First-principles data

1. Na3MnPu2S6 [C2/m]: DFT-r2SCAN computed VBM–CBM gap 0.00 eV
2. orthorhombic Ba3Y2H2O5 [Imm2]: DFT-HSE06 computed VBM–CBM gap 4.80 eV